At the r²SCAN level, the 151Eu Mössbauer spectrum of EuAg2 [Imma] shows a Eu IS vs. EuF$_{3}$ of -8.2 mm/s, a quadrupolar coupling constant at the Eu nucleus of 3.52 mm/s, an EFG tensor eigenvalue V$_{zz}$ for Eu of 2.80 ×10²¹ V/m² and an electric field gradient asymmetry η at the europium nucleus of 0.86.
According to r²SCAN, 151Eu Mössbauer spectroscopy of RbEuPO$_{4}$ [Pnma] has a Eu IS vs. EuF$_{3}$ of -15.1 mm/s, a quadrupolar coupling constant at the Eu nucleus of -15.09 mm/s, an EFG tensor eigenvalue V$_{zz}$ for Eu of -12.0 ×10²¹ V/m² and an electric field gradient asymmetry η at the europium nucleus of 0.57.
At the r2SCAN+rVV10 level, the 151Eu Mössbauer spectrum of EuAg2Te2 [P-3m1] shows a Eu IS vs. EuF$_{3}$ of -12.5 mm/s, a quadrupolar coupling constant at the Eu nucleus of 1.29 mm/s, an EFG tensor eigenvalue V$_{zz}$ for Eu of 1.03 ×10²¹ V/m² and an electric field gradient asymmetry η at the europium nucleus of 0.00.
According to r²SCAN, 151Eu Mössbauer spectroscopy of SrCeEuNbO$_{6}$ [P$\bar{1}$] has a Eu IS vs. EuF$_{3}$ of -11.2 mm/s, a quadrupolar coupling constant at the Eu nucleus of -15.85 mm/s, an EFG tensor eigenvalue V$_{zz}$ for Eu of -12.6 ×10²¹ V/m² and an electric field gradient asymmetry η at the europium nucleus of 0.52.